Simulation summary

According to r²SCAN with HSE06's shift, amorphous Ge20Si12As5Se63 (remark: a learned potential made the glass) has an index of refraction at 1550 nm of 2.444.
At the r²SCAN level, Fe2Ga [P63/mmc] shows an interband imaginary permittivity ε″ at 0.5 eV of 36, an interband imaginary permittivity ε″ at 0.75 eV of 22, an interband imaginary permittivity ε″ at 1 eV of 25, an interband imaginary permittivity ε″ at 1.25 eV of 22, an interband imaginary permittivity ε″ at 1.5 eV of 19 and an interband imaginary permittivity ε″ at 2 eV of 15.
At the HSE06 with spin–orbit coupling level, holes in MgTiRhAl [F-43m] shows a (S²σ/τ)_max at T = 300 K of 66 ×10¹⁰ W/(m K² s), a (S²σ/τ)_max at T = 600 K of 130 ×10¹⁰ W/(m K² s) and a (S²σ/τ)_max at T = 900 K of 160 ×10¹⁰ W/(m K² s).
At the r²SCAN level, V2Ni13 [P-1] shows a spontaneous magnetization of 0.34 T and a P(E_F) of -47 %.
According to r²SCAN, InRuO4 [P2/c] (at 600 K) has a lattice heat conductivity of 6.5 W/m-K, an isotope-pure lattice thermal conductivity (LTC) of 6.5 W/m-K, a κ_lat (grain size 100 nm) of 4.7 W/m-K, a thermal diffusivity α (lattice only) of 2.0 mm²/s, an isochoric volumetric heat capacity of 3.29 MJ/(m³ K) and a heat-capacity-weighted anharmonic linewidth-to-frequency ratio in percent of 2.5.
At the r²SCAN+U level, a (11-26)-oriented surface of LiNbO3-type manganese metatitanate shows a surface energy of 1.4 J m⁻².
At the r²SCAN+rVV10 level, the cubic Pd13Te3(110)/tetragonal InGaSb2(100) [zincblende (110)] interface (remark: this method failed a lab check: work of separation) shows a work of interfacial separation of 1.99 J m⁻².
At the r²SCAN shifted to the HSE06 gap level, NaBi3O4I2 [Amm2] shows a direct-transition absorption onset at α = 1 × 10⁴ cm⁻¹ of 3.12 eV, a theoretical absorption threshold measured from the band-gap energy of 0.44 eV, a direct-transition absorption onset at α = 10 × 10⁴ cm⁻¹ of 3.73 eV, an α_direct at λ = 589 nm of 0.00 per μm and an ideal solar conversion efficiency of a 0.5 micron thick PV cell without phonon-assisted absorption of 2.8 %.
At the r²SCAN level, Pt2PdIn [I-4m2] shows a V_zz(Pd) of 4.98 ×10²¹ V/m², a η_Q(Pd) of 0.00, an absolute value of eQV_zz/h at the palladium nucleus of 79.5 MHz, a highest-frequency Pd NQR line of 23.9 MHz, a V_zz(In) of -0.94 ×10²¹ V/m² and a η_Q(In) of 0.00.
At the r²SCAN+rVV10 level, In2CrTe4 [P-3m1] (calculated at 300 K) (remark: metallic, and in good metals electrons carry most of the heat; the lattice part leaves out scattering by electrons, so may be too high) shows a lattice heat conductivity of 3.3 W/m-K, an isotope-pure lattice thermal conductivity (LTC) of 3.4 W/m-K, a κ_lat (grain size 100 nm) of 2.2 W/m-K, a thermal diffusivity α (lattice only) of 2.7 mm²/s, an isochoric volumetric heat capacity of 1.22 MJ/(m³ K) and a heat-capacity-weighted anharmonic linewidth-to-frequency ratio in percent of 2.2.
At the r²SCAN+D3(BJ)-ATM level, C2N2O6Se2 [C2/c] shows a reciprocal of the direction-averaged inverse hole effective mass of 3.556 m_e.
According to r²SCAN+rVV10 with HSE06 band edges, a bilayer with SnSb2Te4 on top of SnSe2 (remark: unreliable, as it has next to no gap) has a band offset CBM(top layer) − CBM(bottom layer) of 0.460 eV.
At the PET-OMAD-S (machine-learned potential) level, AlPS4 (aluminium thiophosphate) [I-4] (remark: without LO-TO splitting) shows a highest Γ-point phonon frequency of 539 cm⁻¹.
At the DFT-LDA level, TaNbPd6 [P-6m2] (remark: doubtful: it includes the strain energy of another functional's geometry) shows a formation energy referenced to the P63/mmc phases of NbPd3 and TaPd3 of -0.237 meV per atom.
At the r²SCAN level, Sr2Al [I4/mmm] shows a Sr–Al nearest-neighbor distance of 3.42 Å.
According to r²SCAN+rVV10, the hexagonal Sr(0001)/L12 NbIr3(111) interface has a work of interfacial separation of 2.59 J m⁻², a shortest interatomic distance across the interface of 2.85 Å and a contact potential difference Φ(film) − Φ(substrate) of -2.44 eV.
According to r²SCAN+rVV10, amorphous Ga25Si15Se32S28 (remark: a learned potential made the glass) has a mass density of 3.571 g/cc, an E-modulus of 30.6 GPa, an average CN of 2.97, a bond length (mean) of 2.329 Å and a formation energy of -0.554 eV atom⁻¹.
According to r²SCAN+rVV10, the cubic BaO(100)/cubic AlAs(110) interface has a work of interfacial separation of 0.976 J m⁻², a shortest interatomic distance across the interface of 1.77 Å and an interfacial dipole shift of -3.07 eV.
According to r²SCAN with HSE06 band edges, a germanium self-interstitial (Ge_i) in Ca2Ge (dicalcium germanide) [Fm-3m] (remark: further charges may be stable) has an unpaired-electron count n_unp at a net charge of +2 of 0.00 and an unpaired-electron count n_unp at a net charge of +1 of 1.
At the PBEsol+SOC level, CaCdPH [P63mc] shows an average electron effective mass of 0.44 m_e.
At the PET-OMAD-S+D3(BJ) (machine-learned potential) level, Cd2PbZnSe4 [I-42m] shows a cell volume per atom of 28 Å3/atom.
According to r²SCAN, MoO3 [Pc] (at 600 K) has an a-axis κ_ph within one 100 nm crystallite of 2.2 W/m-K, a b-axis lattice thermal conductivity of a single 100 nm grain of 2.6 W/m-K and an intragranular κ_lat along the c axis (grain size 100 nm) of 2.6 W/m-K.
According to r²SCAN, La9Sn3N2 [P-3m1] has a La–N nearest-neighbor distance of 2.49 Å and a La–Sn nearest-neighbor distance of 3.59 Å.
According to r²SCAN+rVV10, the (221) surface of YHg [Pm-3m] has a surface energy of 1.3 J m⁻².
At the r²SCAN level, CuGa5Se8 [P-42m] shows a shear modulus of elasticity of 27.4 GPa, an E-modulus of 68.4 GPa, a Poisson's ratio ν of 0.25, a ρ of 5.18 g/cc, a bulk modulus of elasticity of 45.4 GPa and a universal anisotropic index of 0.88.
According to r²SCAN+rVV10, the rhombohedral La4Ti3O12(01-12)/TiO2(101) (P42/mnm) interface has a work of interfacial separation of 1.79 J m⁻², a shortest interatomic distance across the interface of 1.82 Å and an interfacial dipole shift of -2.71 eV.
According to r²SCAN, BaNi2P3 [Cmcm] has an abs. cross section per particle volume (small sphere in water, 400–700 nm) of 24 μm²/μm³ and an abs. cross section per particle volume (small sphere in water, 700–1350 nm) of 6.4 μm²/μm³.
At the r²SCAN level, double perovskite Sr2InOsO6 shows a magnitude of the spin contribution to the osmium magnetic moment in the presence of SOC of 1.33 μ_B.
According to r²SCAN with spin–orbit coupling, holes in CsAu(NH3) [C2/c] (remark: The undoped crystal's own electrons and holes change the coefficient by 10 μV/K or more up to 10¹⁸ per cm³ at 900 K, and the second set's often at heavier doping and lower temperature too. Those values hang on the gap, and on giving electrons and holes the same relaxation time. r2SCAN usually makes a gap too narrow. HSE06 gives these bands a gap of 1.08 eV) has a Seebeck coefficient S at T = 300 K and doping concentration 1e+18 cm⁻³ of 522 μV K⁻¹, a Seebeck coefficient S at T = 300 K and doping concentration 1e+19 cm⁻³ of 324 μV K⁻¹, a Seebeck coefficient S at T = 300 K and doping concentration 1e+20 cm⁻³ of 130 μV K⁻¹ and a Seebeck coefficient S at T = 300 K and doping concentration 1e+21 cm⁻³ of 25 μV K⁻¹.
At the r²SCAN+rVV10 with HSE06 band edges level, a lithium-on-cadmium substitution (Li_Cd) in Cd2ZnSe2S [Cmc21] (in the growth limit that most favours this defect) (remark: further charges may be stable) shows an energy of formation for net charge 0 with the electron chemical potential at the VBM of 1.03 eV and an energy of formation for net charge -1 with the electron chemical potential at the VBM of 1.19 eV.
At the HSE level, a random alloy of Cu2CdSnTe3S [I-42m] shows a bandgap calculated with spin–orbit coupling (SOC) of 0.61 eV, a theoretical band gap bowing parameter of 0.57 eV and an E_g bowing b including spin-orbit effects of 0.20 eV.
At the GGA-PBEsol level, BaSr3Te4 [Pm-3m] shows a ΔE_f of -1.7 eV atom⁻¹.